First-principles data

According to vdW-DF-cx, Bi2Ge2Se5 in P-3m1 has a unit cell volume of 229.0 Å³, a number of formula units Z of 1 and a volume per atom of 25.45 Å³.

At the SevenNet-0 (machine-learned potential) level, Sn2SeO5 in #114 shows a unit cell volume (Z = 8) of 1220 Å³ and a volume per atom of 19.06 Å³.